First-principles data

rhombohedral ordered Hg0.8Zn0.2Se in R3m; DFT (PBEsol); cell volume (hexagonal axes) 829.4 Å³; number of atoms in the cell 30
tetragonal Ti3Co4Al in P4/mmm; DFT (r2SCAN); cell volume 102.8 Å³; number of formula units Z 1
monoclinic Li3Ni2CoO6 in C2/m; r²SCAN+U; cell volume 198.5 Å³; number of atoms in the cell 24
hexagonal Ti4PbC3 in P63/mmc; DFT (r2SCAN); cell volume 205.0 Å³; number of formula units Z 2; volume per atom 12.81 Å³
NaMgAlB26C6N20 in P3; DFT (r2SCAN); cell volume (55 atoms) 545.0 Å³; volume per atom 9.910 Å³
cubic Sc4IrAg in F-43m; DFT (r2SCAN); cell volume (Z = 16) 1994 Å³
cubic LiI; vdW-DF-cx; cell volume 209.8 Å³; number of formula units Z 4
Fe2VSe3 in P21/m; r²SCAN+rVV10; cell volume 242.2 Å³; number of formula units Z 2